First-principles data

Within Boltzmann equation in r²SCAN+rVV10, tetradymite-type Sb2Te2Se in R-3m is found to have a share of the lattice thermal conductivity that is tunnelling between modes at 300 K by the Boltzmann equation in r2SCAN of 8.47 %, a ratio of the best direction's lattice thermal conductivity to the worst's at 300 K by the Boltzmann equation in r2SCAN of 3.72, a lattice thermal conductivity in its worst direction at 300 K by the Boltzmann equation in r2SCAN of 0.68 W/(m K), a mean width of the phonons, as a share of their frequency, at 300 K by the Boltzmann equation in r2SCAN of 3.39 % and a mean lattice thermal conductivity in r2SCAN with dispersion forces at 300 K of 1.92 W/(m K). Within r²SCAN, Co2HfSc2 in C2/c is found to have a volume of 17.5 Å³ per atom. Pm-3m KMgF3(100) on Pnma NaMgF3(101) was studied in r²SCAN+rVV10 with HSE06 band edges, where its valence offset (film less substrate) equals -0.119 eV and its conduction offset (film less substrate) equals 0.0691 eV. InK3Cl4 in Cmmm was studied in r²SCAN+rVV10, where its mean Bader charge (K) equals 0.85 e, its mean Bader charge (In) equals 0.77 e and its mean Bader charge (Cl) equals -0.83 e. SrPtO3 in Cmcm was studied in DFT-LDA (remark: doubtful), where its hole mass (harmonic mean over directions) equals 1.680 m_e. CaLaAg2 in P4/mmm was studied in r²SCAN, where its nearest neighbours (Ca–Ag) equals 3.25 Å and its nearest neighbours (La–Ag) equals 3.25 Å. cubic MoAg2O4 was studied in r²SCAN, where its cohesive energy equals 4.56 eV per atom. B6P5N in P-62m was studied in r²SCAN50, where its theoretical band gap equals 2.61 eV. Within HSE, GaIn3LiP3TeS in P2 is found to have a theoretical band gap of 1.85 eV. Within r²SCAN+rVV10, a Magnéli phase V5O9(10-1) slab is found to have a work function of 4.90 eV. Mo2CrSi in P42/mmc was studied in r²SCAN, where its field gradient Vzz (Mo) equals -5.83 ×10²¹ V/m², its field gradient's asymmetry (Mo) equals 0.85, its quadrupole coupling size (Mo) equals 3.10 MHz, its highest NQR line (Mo) equals 0.840 MHz, its field gradient Vzz (Cr) equals 1.82 ×10²¹ V/m² and its field gradient's asymmetry (Cr) equals 0.00. Within r²SCAN, TiRh2Pd in P4/mmm is found to have an electrons per atom (filled shells, Ti 3d) of 2.7, a band centre from the Fermi level (filled shells, Ti 3d) of -2.43 eV, an electrons per atom (filled shells, Rh 4d) of 8.3, a band centre from the Fermi level (filled shells, Rh 4d) of -2.73 eV, an electrons per atom (filled shells, Pd 4d) of 9.1 and a band centre from the Fermi level (filled shells, Pd 4d) of -3.75 eV. Within PBEsol+SOC, PtUSb in P6_3/mmc (remark: doubtful: this method may have relaxed the cell to another structure than the given one) is found to have a density of states within about 0.2 eV of the Fermi level of 1.541 states/eV per atom. CsCl-type RuTi (uniaxial strain ∥ [111]: -1.5%, transverse dimensions constant) was studied in PBEsol+DMFT, where its largest lasting moment of a d shell in the paramagnet equals 0.067 μB, its largest instantaneous moment of a d shell equals 1.557 μB and its mass enhancement of the quasiparticles equals 1.115. Pd4Au3Zn2 in C2/m was studied in r²SCAN, where its volume equals 15.5 Å³ per atom. Within r²SCAN+U, Np3RhK2O12 in P1 is found to have a site moments (Rh) of 0.50 μB. Within r²SCAN+rVV10, CsCl-type PrHg (110) on cubic CdSe (110) is found to have a shortest distance across of 2.75 Å and an interface dipole of -1.04 eV. Within r²SCAN, CsCl-type FeV is found to have a unscreened plasma energy of free electrons of 5.75 eV, a lowest plasmon of 6.94 eV, a sunlight absorbed by an opaque piece of 42 %, a daylight through a 10 nm film of 25 % and a mean interband ε2 from 800 to 2500 nm of 25. K2Np3O14Te2 in P-1 was studied in r²SCAN, where its nearest neighbours (Np–O) equals 1.79 Å, its nearest neighbours (Te–O) equals 1.87 Å and its nearest neighbours (K–O) equals 2.77 Å. InTi5Sb2 in I4/mcm was studied in r²SCAN, where its nearest neighbours (In–In) equals 2.69 Å, its nearest neighbours (Ti–Ti) equals 2.69 Å and its nearest neighbours (Ti–Sb) equals 2.78 Å. Within GGA-PBEsol, the (110) surface of V3Cr5 in P4/mmm (4.0 Å film) is found to have a work function of 4.76 eV. a film of Zr2Si on Si (001), with As segregation was studied in r²SCAN with HSE06 band edges (remark: this method failed its lab check), where its electron barrier equals 0.34 eV and its hole barrier equals 0.77 eV. Within r²SCAN, Al16Pd3Y4 in P4/mmm is found to have a reflectance (450 nm) of 58 %, a reflectance (550 nm) of 58 %, a reflectance (633 nm) of 57 % and a reflectance (650 nm) of 57 %. Within MACE-MPA-0 (machine-learned potential), LiNbO3-type ZnPbO3 in R3c is found to have a volume of 12.7 Å³ per atom. The point defect I_Te in Ga3InTeSe3 in P3m1 (on 1 of 4 sublattice sites) was studied in HSE06+D3(BJ), where its theoretical widest gap near the Fermi level equals 1.120 eV and its theoretical gap between filled and empty levels equals 0.000 eV. Ga5In3P2As6 in C2 was studied in OFR2, where its theoretical widest gap near the Fermi level equals 0.228 eV and its theoretical gap between filled and empty levels equals 0.228 eV. Zn2HgTe3 in I212121 was studied in GGA-PBEsol (remark: without LO-TO splitting), where its highest zone-center phonon frequency equals 190 cm⁻¹. Ni in I4/mmm was studied in r²SCAN, where its permittivity at 633 nm (ε1) equals -13 and its permittivity at 633 nm (ε2) equals 19. Within r²SCAN, Rh2Mn2O7 in Fd-3m is found to have a Curie temperature of 524 K, a mean field temperature of 631 K, a Curie Weiss temperature of 631 K and a magnon bandwidth of 133 meV. P63/mmc Ti2AlN(0001) on R-3m AgScO2(0001) was studied in r²SCAN+rVV10, where its shortest distance across equals 2.64 Å and its interface dipole equals 1.15 eV. In2Sc3Lu2N7 in R3m was studied in GGA-PBEsol, where its lowest optical phonon at the zone centre (negative if imaginary) equals 50.71 cm⁻¹. Within r²SCAN, Ru5Sc6Si in Cmmm is found to have a plasma energy of 4.5 eV, a root mean square Fermi speed of 0.51 ×10⁶ m/s, a states of both spins at Fermi level of 0.49 per eV per atom, an electron phonon coupling lambda of 0.23, a transport electron phonon coupling of 0.23 and a phonon energy below which half of the transport coupling lies of 18 meV.